Experimental results

I was studied experimentally, and its heat of fusion equals 0.081 eV/atom.